{"compound": "Li2MgCdBi2", "space_group": "P-4m2", "method": "r2SCAN+rVV10", "formation energy [eV atom⁻¹]": -0.42}
{"compound": "BaBi2O6", "space_group": "P-31m", "method": "DFT (r2SCAN)", "formation energy [eV atom⁻¹]": -1.49}
{"compound": "SrCaCrNbO6", "space_group": "Pc", "method": "r2SCAN+U", "formation energy [eV atom⁻¹]": -3.12}
{"compound": "Zr6Sb2As", "space_group": "Amm2", "method": "DFT (r2SCAN)", "formation energy [eV atom⁻¹]": -0.84}
{"compound": "TlAtBr4", "space_group": "C2/c", "method": "r2SCAN+rVV10", "formation energy [eV atom⁻¹]": -0.38}
{"compound": "Mg7S5SeTe", "space_group": "R3m", "method": "DFT (r2SCAN)", "remark": "doubtful: it includes the strain energy of another functional's geometry", "formation energy [eV atom⁻¹]": -1.50}
{"compound": "C16H13N3O5S", "space_group": "P-1", "method": "r2SCAN+rVV10", "formation energy [eV atom⁻¹]": -0.18}
{"compound": "uranium diarsenide (UAs2)", "space_group": "P4/nmm", "method": "DFT (r2SCAN)", "formation energy [eV atom⁻¹]": -0.90, "experiment": "formation enthalpy -252 kJ/mol (298 K)"}
{"compound": "DyMgSn", "space_group": "I4/mmm", "method": "r2SCAN+rVV10", "formation energy [eV atom⁻¹]": -0.69}
{"compound": "Al5As4Sb", "space_group": "I-4", "method": "r2SCAN+D3(BJ)", "formation energy [eV atom⁻¹]": -0.52}
{"compound": "L12 ZrRh3", "method": "BLYP", "formation energy [eV atom⁻¹]": -0.72}
{"compound": "RbYGeS4", "space_group": "P21/m", "method": "r2SCAN+rVV10", "formation energy [eV atom⁻¹]": -1.48}
{"compound": "WMoCr", "space_group": "P3m1", "method": "DFT (r2SCAN)", "formation energy [eV atom⁻¹]": 0.14}
{"compound": "CrHf2Ge2TaN8", "space_group": "P2221", "method": "DFT-PBEsol", "formation energy [eV atom⁻¹]": -0.88}
{"compound": "Mn2Pd9Al", "space_group": "P4/mmm", "method": "DFT (r2SCAN)", "formation energy [eV atom⁻¹]": -0.44}
{"compound": "Zr3Pt2Ga4", "space_group": "C2/m", "method": "DFT (r2SCAN)", "formation energy [eV atom⁻¹]": -0.87}